* bismuth oxytelluride (Bi₂O₂Te) (I4/mmm, tetragonal): MACE-MPA-0 (machine-learned potential) volume of the unit cell 205.7 Å³, number of atoms in the cell 10, volume per atom 20.57 Å³